Calculated properties

At the r2SCAN+rVV10 level, Ba3GeAs4 [Pnma] shows an electric field gradient Vzz at Ge of -5.96 ×10²¹ V/m², an asymmetry parameter η of the Ge EFG tensor of 0.86, a Ge quadrupolar coupling constant CQ (absolute value) of 28.2 MHz and a frequency of the uppermost Ge NQR line of 4.41 MHz.

At the r2SCAN+rVV10 level, RbTlInCl6 [P312] shows an electric field gradient Vzz at Rb of -1.07 ×10²¹ V/m², an asymmetry parameter η of the Rb EFG tensor of 0.01, a Rb quadrupolar coupling constant CQ (absolute value) of 3.45 MHz, a frequency of the uppermost Rb NQR line of 1.72 MHz, an electric field gradient Vzz at Tl of 5.06 ×10²¹ V/m² and an asymmetry parameter η of the Tl EFG tensor of 0.00.